Cr₂InB in #194 / PBEsol+DMFT / electronic specific heat coefficient: 22.220 mJ/(mol K²)
Mg₄RhAu in #123 / PBEsol+DMFT / electronic specific heat coefficient: 3.762 mJ/(mol K²)
B11 TiAu in P4/nmm / PBEsol+DMFT / electronic specific heat coefficient: 2.932 mJ/(mol K²)
Nb₂PtAu in #65 / PBEsol+DMFT / electronic specific heat coefficient: 7.280 mJ/(mol K²)
T′-lanthanum cuprate (La2CuO4), -2.25% biaxial strain in the (100) plane, other dimensions held / PBEsol+DMFT / electronic specific heat coefficient: 2.814 mJ/(mol K²)
Sc₂FeCo₃ in #166, -1.6% biaxial strain in the (0001) plane / PBEsol+DMFT / electronic specific heat coefficient: 41.532 mJ/(mol K²)
CrFe₃Ir₄ in #139 / PBEsol+DMFT / electronic specific heat coefficient: 53.336 mJ/(mol K²)
Mg₃TiRh₄ in #123 / PBEsol+DMFT / electronic specific heat coefficient: 8.048 mJ/(mol K²)
NbCoSe2 in P-4m2 / PBEsol+DMFT / electronic specific heat coefficient: 12.768 mJ/(mol K²)
Zr₃NbGa₂C₂ in #164 / PBEsol+DMFT / electronic specific heat coefficient: 6.640 mJ/(mol K²)
Ni3S4 in R-3m / PBEsol+DMFT / electronic specific heat coefficient: 7.637 mJ/(mol K²)
Hf₂TaNbC₄ in #139 / PBEsol+DMFT / electronic specific heat coefficient: 5.760 mJ/(mol K²)
Ti₆ZnBi₂ in #189 / PBEsol+DMFT / electronic specific heat coefficient: 20.610 mJ/(mol K²)
vanadium (V) in #223 / PBEsol+DMFT / electronic specific heat coefficient: 2.914 mJ/(mol K²) [experiment: V (Im-3m): Sommerfeld coefficient = 9.26 mJ/(mol K²) (low-temperature calorimetry)]
PtNi₄ in #87 / PBEsol+DMFT / electronic specific heat coefficient: 71.70 mJ/(mol K²)
HfPd8 in I4/mmm, +1% uniaxial strain along [001] / PBEsol+DMFT / electronic specific heat coefficient: 14.130 mJ/(mol K²)
Mn₂Zr₂CSi₂ in #139 / PBEsol+DMFT / electronic specific heat coefficient: 43.141 mJ/(mol K²)
NbCoNiAl in #216, at 4.5 GPa / PBEsol+DMFT / electronic specific heat coefficient: 17.480 mJ/(mol K²)
La₂CoPtGa₄Al₈ in #139 / PBEsol+DMFT / electronic specific heat coefficient: 12.99 mJ/(mol K²)
cubic BaMoO₃, -2% uniaxial strain along [111] / PBEsol+DMFT / electronic specific heat coefficient: 8.095 mJ/(mol K²)
L10 TiIr, -1.6% uniaxial strain along [001] / PBEsol+DMFT / electronic specific heat coefficient: 5.736 mJ/(mol K²)
HfV₂C₂ in #166 / PBEsol+DMFT / electronic specific heat coefficient: 6.240 mJ/(mol K²)
BaTaRuAs2 in I-4m2 / PBEsol+DMFT / electronic specific heat coefficient: 7.860 mJ/(mol K²)
Lu₂Cu₂S₅ in #84, on the lattice of La2Cu2S5 / PBEsol+DMFT / electronic specific heat coefficient: 8.568 mJ/(mol K²)